We ran DFT-LDA on wurtzite AlN (P63mc) and found that its S(298.15 K) is 20.30 J/(mol K). As measured, it has a standard entropy of 20.17 J/(mol K) (298.15 K).